MPB, on r2SCAN with the gap of HSE06 predicts that Ra2La2O5 (space group Cmce) has a lower wavelength bound of a waveguide's anomalous-dispersion regime of 593 nm. MPB, on r2SCAN with the gap of HSE06 predicts that ordered In1.5Al0.5S3 (space group R3, No. 146) has a lower wavelength bound of a waveguide's anomalous-dispersion regime of 766 nm.